DFT results

Compound; Space group; Functional; Density of states effective mass of holes [m_e]; Effective density of states in the valence band at room temperature [per cm³]; Energy separation ΔE to the next valence band [eV]
C8H7KO2S; P21/c; r2SCAN+rVV10; 7.6; 5.3e+20; 0.00